crystal & space group & method & result \\
\hline
lanthanum manganese silicide La2Mn3Si5 & No. 2 & r2SCAN & volume per atom 17.9 Å³ per atom \\
La2RhAgAu & P21/m & r2SCAN & ⟨V_Bader⟩(La) 23.2 Å3; ⟨V_Bader⟩(Rh) 23.1 Å3; ⟨V_Bader⟩(Ag) 22.3 Å3; ⟨V_Bader⟩(Au) 30.9 Å3 \\